Calculated properties

alpha-NaAlO2 in R-3m, no. 166 by DFT-LDA => εs 7.8
tetragonal LiCu2P2 in I4/mmm, no. 139 by GGA-PBEsol => logarithmic average phonon frequency ω_log 18.4 meV, electron–phonon coupling constant times mean square phonon energy 141 meV²
RbPO3 in P21/c by r2SCAN meta-GGA => crystallographic density Dx 3.29 g/cm3, energy relative to the most stable decomposition products -85 meV atom⁻¹, cohesive energy per atom 4.98 eV per atom
orthorhombic CeGa2 in Imma, no. 74 by GGA-PBE => crystallographic density Dx 7.13 g/cm3, energy relative to the most stable decomposition products 39 meV atom⁻¹, cohesive energy per atom 3.76 eV per atom, density of states at the Fermi level 2.29 per eV per atom
GeBi2Te4 in R3m, sheet, 2 layers by rVV10 => cleavage energy 0.51 J/m²
cubic NaTi2O4 in Fd-3m, no. 227, double counting: following, kelvin: 600 by PBEsol+DMFT at 600 K, paramagnetic => paramagnetic DMFT band gap 0.0 eV, mass enhancement m*/m from DFT+DMFT 1.5, DMFT Sommerfeld coefficient per mole of formula units 13.4 mJ/(mol K²), DMFT long-time local moment along one axis in the paramagnetic state, maximum over sites 0.2 Bohr magnetons, largest instantaneous local magnetic moment along one axis from DMFT 1.25 Bohr magnetons
hexagonal CsNiBr3 in P6_3/mmc, no. 194 by r²SCAN+rVV10 => calculated bandgap energy 2.12 eV
rhombohedral Pb3As2 in R-3m, no. 166 by r²SCAN+rVV10 => average volume per atom 28.6 A^3/atom
C15 LaIr2 by GGA-PBEsol => bulk elastic modulus 196 GPa
SrHF in P-62m by HSE06 hybrid DFT => calculated min. direct gap 4.92 eV
ZrTiNb2 in Fm-3m by r2SCAN meta-GGA => average volume per atom 18.9 A^3/atom
cubic RbNbBr6 in F-43m, no. 216 by the Bethe-Salpeter equation (on r²SCAN's bands) => total oscillator strength of the lowest bright exciton 1.11 per nm³, singlet–triplet energy gap ΔEST 234.5 meV, BSE-calculated electron–hole binding energy of the lowest-lying spin-singlet exciton 1.180 eV, energy offset ΔE of the lowest optically bright exciton from the lowest singlet state 575 meV